Simulation summary

DFT-r2SCAN predicts that monoclinic GaGe3N5 (Pm) has a net magnetic moment of 0.00 μB/formula unit.